DFT results

| compound | symmetry | theory | E_f [eV per atom] |
|---|---|---|---|
| triclinic Br₂Ni₅O₁₂Se₄ | P1̄, triclinic | r2SCAN+U | -1.04 |